Computed values

* InPaO₄ (space group I4₁/amd): the study of doping limits (r2SCAN, against HSE06's band edges) p-type doping limit above the valence-band top 2.46 eV